Simulation summary

| compound | symmetry | functional | softest optical mode frequency at q = 0 (negative if unstable) [cm^-1] |
|---|---|---|---|
| Ag2In2SeS3 | C2 | SevenNet-l3i5 (machine-learned potential) | 33.66 |